First-principles data

According to r2SCAN, Dy3Lu2Te7 (C2/m) has a weighted surface energy of the Wulff shape of 0.44 J m-2, a proportion of the equilibrium particle surface occupied by the dominant facet type of 57 %, a flatness of the crystal's equilibrium form of 1.073, an elongation of the equilibrium crystal habit of 1.03, a particle sphericity from the Wulff construction of 0.85 and an E_f of a 5 nm nanoparticle of -1.455 eV/atom. At the r2SCAN level, orthorhombic Ca₄Au₃Al (Pmm2) (remark: metallic, and in good metals electrons carry most of the heat) shows a Pugh's ratio B/G of 2.56, a longitudinal wave speed cL of 3.37 km s⁻¹, a transverse speed of sound of 1.71 km s⁻¹, a mean sound velocity vm of 1.91 km s⁻¹, a θ_Debye of 193 K and a minimal lattice thermal conductivity (k_min) of 0.43 W/m·K.